DFT results

BaCoCuP2 in I-4m2 by SevenNet-l3i5 (machine-learned potential) -> volume 19 Å³ per atom